Computed values

We ran r2SCAN with HSE06 band edges on YRh5 on InP(001) (remark: this method failed its lab check) and found that its n-type Schottky barrier is 0.13 eV and its p-type Schottky barrier is 1.20 eV.
When OsO2 in contact with 4H-SiC(0001) is calculated with r2SCAN with HSE06 band edges (remark: this method failed its lab check), the n-type Schottky barrier is 1.40 eV and the p-type Schottky barrier is 1.74 eV.
We ran r2SCAN+rVV10 with HSE06 band edges on Ru(10-11)/ZnSnF6(01-12) (remark: this method failed a lab check: a barrier's change between two metals on one substrate) and found that its n-type Schottky barrier is 0.226 eV and its p-type Schottky barrier is 6.10 eV.
When TiB2(10-12)/Ag2BaGeS4(001) is calculated with r2SCAN+rVV10 with HSE06 band edges (remark: this method failed a lab check: a barrier's change between two metals on one substrate), the n-type Schottky barrier is 0.97 eV and the p-type Schottky barrier is 0.66 eV.
When monolayer ZrS3 on Au(110) is calculated with r2SCAN+rVV10 with HSE06 band edges (remark: this method failed a lab check: a barrier's change between two contacts, against spectra), the n-type Schottky barrier is 0.105 eV and the p-type Schottky barrier is 1.92 eV.
We ran r2SCAN with HSE06 band edges on Hf2Ga3 on β-Ga2O3(100) (remark: this method failed its lab check) and found that its n-type Schottky barrier is 0.08 eV and its p-type Schottky barrier is 4.11 eV.
We ran r2SCAN+rVV10 with HSE06 band edges on Y2C(10-14)/CaO(100) (remark: this method failed a lab check: a barrier's change between two metals on one substrate) and found that its n-type Schottky barrier is 0.811 eV and its p-type Schottky barrier is 4.50 eV.
When Fm-3m HfN(100) on P-4m2 InGaP2(112) [zincblende (110)] is calculated with r2SCAN+rVV10 with HSE06 band edges (remark: this method failed a lab check: a barrier's change between two metals on one substrate), the n-type Schottky barrier is 1.31 eV and the p-type Schottky barrier is 0.470 eV.
We ran r2SCAN+rVV10 with HSE06 band edges on monolayer GeSe on Ga(010) (remark: the sheet didn't stay whole; this method failed a lab check: a barrier's change between two contacts, against spectra) and found that its n-type Schottky barrier is 0.971 eV and its p-type Schottky barrier is 0.899 eV.
We ran r2SCAN+rVV10 with HSE06 band edges on Ru(0001) in contact with SnO2(101) and found that its n-type Schottky barrier is 0.23 eV.
When a Sc(10-10) contact to 1L SnS is calculated with r2SCAN+rVV10 with HSE06 band edges (remark: the sheet didn't stay whole; this method failed a lab check: a barrier's change between two contacts, against spectra), the n-type Schottky barrier is 0.801 eV and the p-type Schottky barrier is 1.34 eV.
We ran r2SCAN+rVV10 with HSE06 band edges on monolayer MoSSe (Se side down) on Ca2N (remark: this method failed a lab check: a barrier's change between two contacts, against spectra) and found that its n-type Schottky barrier is 0.415 eV and its p-type Schottky barrier is 1.53 eV.
When a Ti3C2Cl2 contact to 1L TiS3 is calculated with r2SCAN+rVV10 with HSE06 band edges (remark: this method failed a lab check: a barrier's change between two contacts, against spectra), the n-type Schottky barrier is 0.34 eV and the p-type Schottky barrier is 0.775 eV.
We ran r2SCAN+rVV10 with HSE06 band edges on Fd-3m ScNi2(111) on P-3m1 La2O2Se(0001) (remark: this method failed a lab check: a barrier's change between two metals on one substrate) and found that its n-type Schottky barrier is 0.771 eV and its p-type Schottky barrier is 2.49 eV.
We ran r2SCAN with HSE06 band edges on ScH2 in contact with AlGaAs2(001) (remark: this method failed its lab check) and found that its n-type Schottky barrier is 0.78 eV and its p-type Schottky barrier is 0.96 eV.
We ran r2SCAN+rVV10 with HSE06 band edges on P63/mcm Hf5Al3N(10-10) on R3m BaTiO3(11-20) (remark: this method failed a lab check: a barrier's change between two metals on one substrate) and found that its n-type Schottky barrier is 0.24 eV and its p-type Schottky barrier is 3.43 eV.
When Pm-3m NiAl(110) on Cmcm Sr3Sn2O7(100) is calculated with r2SCAN+rVV10 with HSE06 band edges (remark: this method failed a lab check: a barrier's change between two metals on one substrate), the n-type Schottky barrier is 0.164 eV and the p-type Schottky barrier is 3.97 eV.
We ran r2SCAN+rVV10 with HSE06 band edges on Cu(111) in contact with LiF(001) and found that its n-type Schottky barrier is 6.80 eV.
When Au(100)/SnF4(001) is calculated with r2SCAN+rVV10 with HSE06 band edges (remark: this method failed a lab check: a barrier's change between two metals on one substrate), the n-type Schottky barrier is 0.0428 eV and the p-type Schottky barrier is 5.50 eV.
We ran r2SCAN+rVV10 with HSE06 band edges on CuZn(110) on LiNbO3(11−20) (lithium niobate structure) and found that its n-type Schottky barrier is 0.66 eV.
When P63/mmc Ti2AlC(0001) on Cc Cu2GeSe3(010) is calculated with r2SCAN+rVV10 with HSE06 band edges (remark: this method failed a lab check: a barrier's change between two metals on one substrate), the n-type Schottky barrier is -0.17 eV and the p-type Schottky barrier is 0.65 eV.
When Sc(0001) in contact with LaInO3(001) is calculated with r2SCAN+rVV10 with HSE06 band edges (remark: the interface didn't stay intact), the n-type Schottky barrier is 0.72 eV.
We ran r2SCAN with HSE06 band edges on HfCo2 in contact with 4H-SiC(0001) (remark: this method failed its lab check) and found that its n-type Schottky barrier is 1.36 eV and its p-type Schottky barrier is 1.77 eV.
When Ni(111) in contact with Li2SiO3(100) is calculated with r2SCAN+rVV10 with HSE06 band edges, the n-type Schottky barrier is 3.58 eV.